formula; symmetry; functional; result
Cr1 Ge1 K1 Te3; P-31m; DFT-PBE; "largest atomic magnetic moment 3.01 Bohr magnetons; Js 0.18 T; abs((N_↑ − N_↓)/(N_↑ + N_↓)) at EF 56 %; magnetic energy difference ΔE = E_other − EFM (lowest-energy other order) 0.0 meV per magnetic atom"
Ca1 Ir2 U1; R-3m; DFT-PBE; "largest atomic magnetic moment 0.56 Bohr magnetons; Js 0.07 T; abs((N_↑ − N_↓)/(N_↑ + N_↓)) at EF 42 %; magnetic energy difference ΔE = E_other − EFM (lowest-energy other order) 1 meV per magnetic atom"
Co1 Rh1; Pmmn; DFT-PBEsol; "largest atomic magnetic moment 1.77 Bohr magnetons; Js 0.98 T; abs((N_↑ − N_↓)/(N_↑ + N_↓)) at EF 6 %; magnetic energy difference ΔE = E_other − EFM (lowest-energy other order) 33 meV per magnetic atom"
inverse trirutile Cr2MoO6; -; r2SCAN+rVV10; "largest atomic magnetic moment 2.29 Bohr magnetons; Js 0.00 T; magnetic energy difference ΔE = E_other − EFM (lowest-energy other order) -32 meV per magnetic atom"
Li2 O6 Os1 Ta1; Pc; DFT-r2SCAN; "largest atomic magnetic moment 1.12 Bohr magnetons; Js 0.00 T; magnetic energy difference ΔE = E_other − EFM (lowest-energy other order) -262.4 meV per magnetic atom"
C1 Mn2 O6 Pb1; R-3; r2SCAN+rVV10; "largest atomic magnetic moment 4.13 Bohr magnetons; Js 0.00 T"
Na4MgMn3As4; P-42m; DFT-PBE; "largest atomic magnetic moment 3.74 Bohr magnetons; Js 0.00 T"
Fe2 H1 O4; P-1; r2SCAN+rVV10; "largest atomic magnetic moment 3.75 Bohr magnetons; Js 0.00 T; magnetic energy difference ΔE = E_other − EFM (lowest-energy other order) -200 meV per magnetic atom"